DFT results

Crystal & Space group & Functional & Remark & Formation energy from the elements [eV atom⁻¹] & observed \\
\hline
Cd1 Mg2 Se2 Te1 & Cmc2$_1$ & PET-OMAD-S+D3(BJ) (machine-learned potential) & - & -0.83 & - \\
K2AcSbSe4 & P2/m & BLYP & - & -1.31 & - \\
In4 S4 Se1 Te1 & Imm2 & LDA & - & -0.55 & - \\
Dy4GaSbS9 & Aea2 & r2SCAN+D3 & - & -1.84 & - \\
TlGaTe2 & I4/mcm & RPBE & - & -0.39 & - \\
Gd2 Nb1 O5 & Pnma & r2SCAN & - & -3.36 & - \\
Au1 Cu3 Zn4 & P4/mmm & r2SCAN+SOC & - & -0.13 & - \\
Br4 Sn1 Zn1 & C2/c & r2SCAN+rVV10 & - & -0.86 & - \\
Al3 Ge3 Ni4 Pt2 & I4/mmm & AM05 & - & -0.46 & - \\
Hf1 Ru1 Ti2 & P4/mmm & r2SCAN & - & -0.37 & - \\
Cu1 Rh2 Zn3 & Cmmm & RPA@r2SCAN & - & -0.40 & - \\
CuZnIn2 & P63/mmc & PET-OMAD-S (machine-learned potential) & - & 0.09 & - \\
Ac2 Li3 Se6 Y1 & C2/m & r2SCAN+rVV10 & - & -1.98 & - \\
Cl2 Nb1 S1 Se1 & P$\bar{1}$ & r2SCAN+rVV10 & - & -1.22 & - \\
Ag2Au6BiSb & C2 & PET-OMAD-S (machine-learned potential) & - & 0.03 & - \\
Al1 Au1 & Pm$\bar{3}$m & HSE06 & - & -0.24 & Al1 Au1 (phase not stated): formation enthalpy -77.4 kJ/mol (assumed ordered) \\
Sb1 Sc2 Te1 & R3m & LDA & - & -1.15 & - \\
PtAlIrO6 & P-31c & r2SCAN & - & -1.38 & - \\
As3 La4 & I4/mmm & r2SCAN+rVV10 & - & -1.55 & - \\
Cl8 Li2 Pb1 Ti1 & P$\bar{1}$ & r2SCAN+rVV10 & - & -1.81 & - \\
Cs1 K1 O1 & R3m & r2SCAN+rVV10 & - & -1.16 & - \\
Rh1 Ru1 & Pm$\bar{3}$m & MS-PBEl & doubtful & 0.55 & - \\
CePtZn & Pnma & r2SCAN & - & -0.94 & - \\
Ga3 Hf3 Ni2 Rh1 & P$\bar{6}$2m & r2SCAN & - & -0.72 & - \\
Hf1 N2 Se1 Zr1 & C2/m & PET-OMat-S (machine-learned potential) & - & -1.69 & - \\
akimotoite (MgSiO$_3$) & - & PBE+D3 & - & -2.80 & formation enthalpy -1490 kJ/mol (ilmenite, 298 K) \\
PbCdGe2Cl8 & P-1 & r2SCAN+rVV10 & - & -1.15 & - \\
SiGe7 & R3 & r2SCAN & - & 0.18 & - \\
Be1 F4 Sr1 & I4$_1$/amd & r2SCAN & - & -3.90 & - \\
Lu4 O12 Zr3 & P$\bar{1}$ & r2SCAN & - & -3.82 & - \\
Ga4NAs2P & I-42m & r2SCAN & - & -0.37 & - \\
Bi1 S1 Sc1 & P4/nmm & LDA & doubtful: it includes the strain energy of another functional's geometry & -1.01 & - \\